First-principles data

Within r2SCAN, PdAuZnGa in #216 is found to have an interband contribution to ε2 at 3 eV of 10 and an interband contribution to ε2 at 5 eV of 5.7.

PdGeF6 in #148 was studied in r2SCAN, where its bulk modulus divided by modulus of rigidity equals 1.32, its vl equals 3.85 km/s, its transverse speed of sound equals 2.37 km/s, its mean sound speed equals 2.61 km/s, its θD equals 335 K and its amorphous limit of the lattice thermal conductivity equals 0.89 W/m·K.